DFT results

crystal & space group & method & volume of the conventional unit cell (36 atoms) [Å³] \\
\hline
OsTiBiO$_6$ & Pna2$_1$, orthorhombic & HSE06 & 434.5 \\